DFT results

sperrylite (PtAs₂) was studied in PBEsol, where its unit cell volume (Z = 4) equals 214.2 Å³ and its volume per atom equals 17.85 Å³.
Al1 In3 N4 [P3m1, trigonal] was studied in MACE-MPA-0+D3(BJ) (machine-learned potential), where its unit cell volume equals 115.4 Å³ and its number of formula units Z equals 1.
Cu2 Sn1 Sr2 [C2/c, monoclinic] was studied in r2SCAN, where its unit cell volume (Z = 4) equals 497.6 Å³ and its volume per atom equals 24.88 Å³.
Within SevenNet-l3i5+D3(BJ) (machine-learned potential), IrSF [P3m1] is found to have a unit cell volume (Z = 1) of 48.24 Å³.
Cl3 Sb1 Sr3 [Pm3̄m, cubic] was studied in PET-OMat-S+D3(BJ) (machine-learned potential), where its unit cell volume equals 243.3 Å³, its number of atoms in the cell equals 7 and its volume per atom equals 34.76 Å³.
α-Sr₃(PO₄)₂ was studied in r2SCAN, where its unit cell volume (hexagonal axes, 39 atoms) equals 498.8 Å³.
Within PET-OMat-S (machine-learned potential), Ni1 Pt2 [Fm3̄m, cubic] is found to have a unit cell volume (12 atoms) of 190.2 Å³.
Within r2SCAN, Cu2 K1 O2 [Cmcm, orthorhombic] is found to have a unit cell volume of 283.4 Å³ and a number of formula units Z of 4.
Within AM05, LiTiNO [Pmmn] is found to have a unit cell volume of 72.03 Å³ and a number of formula units Z of 2.
S1 Sc2 Se1 [P6₃/mmc, hexagonal] was studied in HSE06, where its unit cell volume equals 149.4 Å³ and its number of formula units Z equals 2.
Within PW91, rutile GeO₂ is found to have a unit cell volume of 58.51 Å³ and a number of atoms in the cell of 6.
Hg2 Se1 Te1 [P4̄m2, tetragonal] was studied in r2SCAN, where its unit cell volume equals 129.9 Å³ and its number of formula units Z equals 1.
Al1 C1 Cr1 Ta1 [P3̄m1, trigonal] was studied in MACE-MPA-0 (machine-learned potential), where its unit cell volume (Z = 2) equals 104.1 Å³.
Within N12, As2 La2 Pt1 [P6₃/mmc, hexagonal] is found to have a unit cell volume of 243.8 Å³ and a number of atoms in the cell of 10.
body-centered cubic Au was studied in r2SCAN, where its unit cell volume equals 35.32 Å³, its number of atoms in the cell equals 2 and its volume per atom equals 17.66 Å³.
Within GFN1-xTB (tight binding), In6N5P [Cm] is found to have a unit cell volume (24 atoms) of 452.7 Å³.